When Dy$_4$MgCo intermetallic in F-43m, cubic is calculated with PBEsol+DMFT at 600 K with a fixed double counting (remark: 4f levels left out), the magnetic-ion share of the DMFT DOS at the gap edge where that share is smaller (0 if gapless or if a wide band sets the gap) is 0.00 % and the electronic heat capacity coefficient by DMFT is 16.56 mJ/(mol K²).

When Er3Fe2Si3 in Cmcm is calculated with r2SCAN+DMFT at 600 K with a fixed double counting (remark: 4f levels left out), the magnetic-ion share of the DMFT DOS at the gap edge where that share is smaller (0 if gapless or if a wide band sets the gap) is 0.00 % and the electronic heat capacity coefficient by DMFT is 12.88 mJ/(mol K²).